- Sc₄Cr₂O₉ (space group No. 165), temperature: 300: Boltzmann equation in r2SCAN average frequency-normalised phonon linewidth at room temperature (Boltzmann transport, r2SCAN) 1.18 %, off-diagonal fraction κOD/κL at room temperature (BTE, r2SCAN) 5.11 %